According to HSE06 with spin–orbit coupling, hole carriers in Zr2TiSe6 (C2/m, No. 12) has a (S²σ/τ)_max at T = 300 K subject to abs(S) ≥ 100 μV/K of 6.5 ×10¹⁰ W/(m K² s). At the DFT (r2SCAN) level, ScMgZrIr (F-43m) shows a D(E_F) of 0.18 per eV per atom. According to DFT (r2SCAN), beta1-Cu3Al (Fm-3m) has a volume-normalized absorption cross section of a small nanosphere in water (400–700 nm) of 30 μm²/μm³ and a volume-normalized absorption cross section of a small nanosphere in water (700–1350 nm) of 0.51 μm²/μm³. At the rVV10 level, Cd2MnI2Cl4 (C2/m, No. 12) shows a volume per atom of 29.2 Å3/atom.